First-principles data

formula, theory, result
2D heterostructure ZrSeS/PtSeS, r2SCAN+rVV10, areal binding energy 14.1 meV/Å^2; interlayer spacing 3.28 Å; interfacial dipole -0.0139 eV
2D heterostructure BiTeBr/WSeS, r2SCAN+rVV10, areal binding energy 12.74 meV/Å^2; interlayer spacing 3.389 Å; interfacial dipole 0.006 eV
2D heterostructure WSSe/HfSe₂, r2SCAN+rVV10, areal binding energy 15.8 meV/Å^2; interlayer spacing 3.51 Å; interfacial dipole -0.0697 eV
Sb2Te3 on phosphorene, r2SCAN+rVV10, areal binding energy 17.38 meV/Å^2; interlayer spacing 3.442 Å; interfacial dipole -0.096 eV
2D heterostructure Bi₂Te₃/PbI₂, r2SCAN+rVV10, areal binding energy 10.2 meV/Å^2; interlayer spacing 3.73 Å
2D heterostructure BiOI/MoS₂, r2SCAN+rVV10, areal binding energy 14.1 meV/Å^2; interlayer spacing 3.62 Å; interfacial dipole -0.0732 eV
2D heterostructure Bi₂Te₃/MoSi₂N₄, r2SCAN+rVV10, areal binding energy 15.74 meV/Å^2; interlayer spacing 3.531 Å
2D heterostructure PdS₂/ZrSe₂, r2SCAN+rVV10, areal binding energy 14.85 meV/Å^2; interlayer spacing 3.229 Å; interfacial dipole -0.097 eV
arsenene on In2Se3-tet, r2SCAN+rVV10, areal binding energy 11.8 meV/Å^2; interlayer spacing 3.62 Å; interfacial dipole -0.00465 eV
SnS2 on HfNCl, r2SCAN+rVV10, areal binding energy 12.60 meV/Å^2; interlayer spacing 3.374 Å; interfacial dipole 0.056 eV